Simulation summary

crystal, space group, functional, E_f [eV/atom]
Cs2NiPdF6, P-3m1, r2SCAN+U, -2.4
KGeClF2, P2_1/m, r2SCAN, -2.2
MgAl2Te4, I-42m, HSEsol, -0.7
NHS2F6, P1, rev-vdW-DF2, -1.3